triclinic Cu<sub>4</sub>F<sub>5</sub>LiMg<sub>5</sub>O<sub>20</sub>S<sub>5</sub> (space group P-1) was studied in derived from HSE06, and from the study of self-trapping (r²SCAN, with the carrier's self-interaction removed), with any spin-orbit correction, where its calculated E<sub>g</sub> (incl. any SOC shift) − STH level depth equals 1.36 eV.